crystal & symmetry & case & theory & remark & result \\
\hline
PtTiCu$_2$ intermetallic & Cmmm, orthorhombic & - & OFR2 & - & V/N 13.5 Å^3/atom \\
hexagonal La2O3 & P-3m1 & Sr on La's site next to interstitial H & HSE06 hybrid DFT & - & metastable trap level E$_t$ − E$_v$ (0/−) 5.20 eV; metastable trap depth E$_c$ − E$_t$ (0/−) 0.10 eV; metastable trap level E$_t$ − E$_v$ (−/2−) 1.83 eV; metastable trap depth E$_c$ − E$_t$ (−/2−) 3.48 eV \\
ordered Cd$_{0.75}$Zn$_{0.25}$Te & I-42m, tetragonal & mobile electrons & HSE06 + SOC & - & thermoelectric power (TEP) at 600 K with doping of 1e+18 per cubic centimetre -298 μV/K; thermoelectric power (TEP) at 600 K with doping of 1e+19 per cubic centimetre -128 μV/K \\
RbAlTiO$_4$ (rubidium aluminum titanium oxide) & P2$_1$/m, monoclinic & - & r2SCAN+rVV10 & - & net magnetization 0.00 μB per atom \\
Ca$_4$YZn$_5$ intermetallic & P4/mmm, tetragonal & - & r2SCAN meta-GGA & - & V/N 24.0 Å^3/atom \\
Y2Cu7Al12 & P-3 & - & r2SCAN meta-GGA & - & ρλ along the worst axis 25.2 ×10⁻¹⁶ Ω m² \\
Ba4PbTi3O12 & Im-3m & - & r2SCAN meta-GGA & - & V/N 13.4 Å^3/atom \\
InSnBi & P3m1 & - & DFT (PBEsol) & - & enthalpy of formation 0.03 eV atom⁻¹ \\
monoclinic AlNbO$_4$ & - & - & r2SCAN meta-GGA & - & Fröhlich electron–LO-phonon coupling constant α for the conduction band 3.11; large-polaron binding energy E$_p$ (electrons) 300.2 meV; hole Fröhlich coupling constant α 4.37; large-polaron binding energy E$_p$ (holes) 432.2 meV; clamped-ion dielectric constant ε$_∞$ for polaron modeling 3.90; static relative permittivity ε$_s$ entering the polaron model 12.4 \\
InTe-I & - & biaxially strained by -2.4% in the (100) plane, cell otherwise fixed & HSE06 hybrid DFT & - & total energy per atom referenced to zero strain 7.411 meV per atom; mean biaxial stress (tension positive) -1.591 GPa \\
Ba$_2$Pd$_6$AgSb (barium palladium silver antimonide) & C2/m, monoclinic & - & r2SCAN meta-GGA & - & density of states at the Fermi energy including spin-orbit interaction 0.35 per eV per atom \\
ordered CsI$_{0.75}$Br$_{0.25}$ & Cmmm, orthorhombic & - & r2SCAN+rVV10 & - & E$_{hull}$ 47 meV per atom; E$_{coh}$ 2.94 eV atom⁻¹; calculated density 3.81 g/cm³; DFT+SOC formation energy -1.809 eV atom⁻¹ \\
Cs2Er2PaS6 & C2/m & - & r2SCAN+rVV10 & - & V/N 30.8 Å^3/atom \\
Hf$_3$CN$_2$ & P-3m1, trigonal & - & DFT (PBEsol) & - & lowest optical phonon frequency at Γ (imaginary shown as negative) 103.3 cm⁻¹; ρ$_{ab}$ (phonon-limited, 300 K) 12.13 micro-ohm cm; c-axis ρ$_e$-ph at room temperature 11.92 micro-ohm cm; electron-phonon coupling constant λ 0.573; average distance an electron travels between collisions at room temperature 7.342 nm \\
Ag2Nb2S5 & Cmcm & - & r2SCAN+rVV10 & - & calculated density 5.18 g/cm³; energy above the convex hull of competing phases 146 meV per atom; E$_{coh}$ 4.64 eV atom⁻¹; N(E$_F$) 0.13 per eV per atom \\
Mg6Rh5Ag & Cmmm & - & r2SCAN meta-GGA & - & L* 82; CIE a* 0.00; b* 6; CIE 1976 a,b chroma 6 \\
Ti4SiC2S & P-6m2 & - & PBEsol+DMFT & - & calculated band gap E$_g$ 0.00 eV \\
CuAsO$_4$ & C2/m, monoclinic & - & r2SCAN+rVV10 & - & Pugh's ratio B/G 1.32; speed of longitudinal sound waves 4.68 km/s; speed of sound (transverse waves) 2.87 km/s; mean acoustic wave velocity 3.17 km/s; Debye temp. 416 K; amorphous limit of the lattice thermal conductivity 1.1 W m-1 K-1 \\
Tl2TiCl5 & Pmmm & - & r2SCAN+U+rVV10 & - & electron effective mass 11.00 m_0 \\
LaZnBiO (lanthanum zinc bismuth oxide) & P4/nmm, tetragonal & - & r2SCAN meta-GGA & - & Bi 6s orbital occupancy per atom 1.8; centroid of the occupied Bi 6s PDOS (E$_{VBM}$ = 0) -11.38 eV; Bi 6p orbital occupancy per atom 4.3; centroid of the occupied Bi 6p PDOS (E$_{VBM}$ = 0) -2.74 eV; O 2p orbital occupancy per atom 4.7; centroid of the occupied O 2p PDOS (E$_{VBM}$ = 0) -4.70 eV \\
RbCr$_5$S$_8$ (rubidium chromium sulfide) & C2/m, monoclinic & (001)-plane biaxial strain: +1% & mTASK & - & maximum site-projected spin moment 3.422 μB \\
ordered Cd$_{0.8}$Zn$_{0.2}$Se & I-4, tetragonal & biaxially strained by -3.6% in the (001) plane, cell otherwise fixed & SevenNet-l3i5+D3(BJ) (machine-learned potential) & - & total energy per atom referenced to zero strain 25.53 meV per atom; mean biaxial stress (tension positive) -4.464 GPa \\
amorphous SiO2/largely crystalline HfO2 with an oxide layer of 50% B and 50% Lu & - & - & r2SCAN with HSE06's opening & a learned potential made the glass & calculated VBM-to-CBM gap of the slab 4.881 eV \\
Pb$_7$SnTe$_8$ (lead tin telluride) & Fm-3m, cubic & mobile electrons & r2SCAN + SOC & The undoped crystal's own electrons and holes change the coefficient by 10 μV/K or more up to 10¹⁸ per cm³ at 300 K, up to 10¹⁹ at 600 K and up to 10¹⁹ at 900 K, and the second set's often at heavier doping and lower temperature too. Those values hang on the overlap, and on giving electrons and holes the same relaxation time. r2SCAN can close a real gap. HSE06 gives these bands no gap & thermoelectric power (TEP) at 900 K with doping of 1e+18 per cubic centimetre -38 μV/K; thermoelectric power (TEP) at 900 K with doping of 1e+19 per cubic centimetre -75 μV/K; thermoelectric power (TEP) at 900 K with doping of 1e+20 per cubic centimetre -128 μV/K \\
Sb$_2$F$_7$ & P2$_1$/m, monoclinic & mobile electrons & HSE06 + SOC & - & peak τ-scaled power factor σS²/τ at room temperature 9.8 ×10¹⁰ W/(m K² s); peak τ-scaled power factor σS²/τ at 600 K 15 ×10¹⁰ W/(m K² s) \\
CuMg(SeO$_3$)$_2$ & C2/m, monoclinic & absolute temperature 600 K & r2SCAN meta-GGA & - & median MFP of heat-carrying phonons 15 nm; median group velocity of heat-carrying phonons 2.6 km/s; median relaxation time τ of the heat carriers 5.1 ps \\
WRh4Zn3 & P4/mmm & - & r2SCAN meta-GGA & - & Im ε$_{inter}$ at ħω = 0.5 eV 34; Im ε$_{inter}$ at ħω = 0.75 eV 25; Im ε$_{inter}$ at ħω = 1 eV 27; Im ε$_{inter}$ at ħω = 1.25 eV 27; Im ε$_{inter}$ at ħω = 1.5 eV 23; Im ε$_{inter}$ at ħω = 2 eV 28 \\
Ge2Si3C3 & P3m1 & +1.5% shear strain between [11-20] and [1-100] & HSE06 hybrid DFT & - & DOS within ~0.2 eV of E$_F$ 0.203 states/eV per atom; total energy per atom referenced to zero strain 1.228 meV per atom; shear stress 2.023 GPa \\
SrCaPtAl intermetallic & R3m, rhombohedral & - & r2SCAN meta-GGA & - & ρ$_{ab}$ (phonon-limited, 300 K) 27.23 micro-ohm cm; c-axis ρ$_e$-ph at room temperature 41.94 micro-ohm cm; electron-phonon coupling constant λ 0.447; average distance an electron travels between collisions at room temperature 6.041 nm \\
CaSc$_2$O$_4$ (calcium scandium oxide) & Fd-3m, cubic & substitutional N on the O site & r2SCAN with HSE06 band edges & further charges may be stable & ZPL of the conduction-band-to-defect transition (initial charge state 0) 3.38 eV; reorganisation energy λ for electron capture by a centre of charge 0 1.12 eV; average phonon energy for electron capture in charge state 0 61 meV; S (Huang–Rhys, lower bound) for e⁻ capture at q = 0 18.4; configuration-coordinate crossing-point barrier for electron capture by the 0 charge state 1.13 eV; PL peak position for radiative electron capture by the 0 charge state 2.26 eV \\
ZrVTe4 & C2/m & - & r2SCAN+rVV10 & - & Zr 4d projected DOS at the Fermi level (states/eV per Zr atom) 0.21; V 3d projected DOS at the Fermi level (states/eV per V atom) 0.99; Te 5s projected DOS at the Fermi level (states/eV per Te atom) 0.006; Te 5p projected DOS at the Fermi level (states/eV per Te atom) 0.30 \\
Ta$_2$Ti$_3$ intermetallic & C2/m, monoclinic & - & MACE-MPA-0 (machine-learned potential) & doubtful: it relaxed to a cell whose proportions differ from the given one's by over 8% & isotropic shear modulus μ (Hill approximation) 27.70 GPa; Young's modulus E in the Hill approximation 77.62 GPa; Poisson's ratio (Hill) 0.401; speed of sound (longitudinal, polycrystalline) 4.193 km/s; isotropic aggregate V$_S$ 1.703 km/s; Debye temperature from elastic constants 220.8 K \\